Computed values

Task: estimate the r2SCAN+rVV10 shifted to the HSE06 gap result for YSiTe3 (#162).
Answer: calculated onset above band gap 0.40 eV, onset of direct absorption at 10 per μm 2.45 eV, direct absorption at 589 nm 4.1 per μm and efficiency of an ideal solar cell 0.5 μm thick by direct absorption 19.4 %